r2SCAN+U run on MnFe3O5 (Cmcm) finished: elastic tensor component C11 = 342 GPa, elastic tensor component C12 = 118 GPa, elastic tensor component C13 = 117 GPa, elastic tensor component C22 = 285 GPa, elastic tensor component C23 = 130 GPa, elastic tensor component C33 = 294 GPa
DFT (r2SCAN) run on KErP2S7 (P21/c) finished: elastic tensor component C46 = 1.9 GPa